Simulation summary

Compound, Symmetry, Functional, Result
Cu3NiCo, Cm, PBEsol, cell volume 328.3 Å³; number of formula units Z 6; volume per atom 10.94 Å³
tungsten disilicide, Fddd, PBEsol, volume of the conventional unit cell (Z = 8) 319.9 Å³